formula, space group, case, method, maximum p-type thermoelectric figure of merit at 600 K (κL scaled from 300 K)
rhombohedral CdGaSbTe, R3m, -, "derived from AMSET without the carriers' screening of phonons (r²SCAN's bands fitted to HSE06's, with spin-orbit coupling), and from the phonons' Boltzmann equation (r²SCAN+rVV10)", 0.321
monoclinic CuCdAlS₃, Cm, -, "derived from AMSET without the carriers' screening of phonons (r²SCAN's bands fitted to HSE06's, with spin-orbit coupling), and from the phonons' Boltzmann equation (r²SCAN)", 0.178
orthorhombic Ba₂AuP, Cmcm, -, "derived from AMSET without the carriers' screening of phonons (r²SCAN's bands fitted to HSE06's, with spin-orbit coupling), and from the phonons' Boltzmann equation (r²SCAN+rVV10)", 1.45
rhombohedral Cd₅SeS₄, R3m, -, "derived from AMSET without the carriers' screening of phonons (r²SCAN's bands fitted to HSE06's, with spin-orbit coupling), and from the phonons' Boltzmann equation (r²SCAN+rVV10)", 0.058
monoclinic RaBa₂SrCe₃ThAs₈, C2/m, "temperature: 600, bands: hse06, carriers: holes, doping: 19", "derived from AMSET without the carriers' screening of phonons (r²SCAN's bands fitted to HSE06's, with spin-orbit coupling), and from the phonons' Boltzmann equation (r²SCAN+rVV10)", 0.42
orthorhombic LiGaO₂ (lithium gallate), Pna2₁, -, "derived from AMSET without the carriers' screening of phonons (r²SCAN's bands fitted to HSE06's, with spin-orbit coupling), and from the phonons' Boltzmann equation (r²SCAN+rVV10)", 0.0187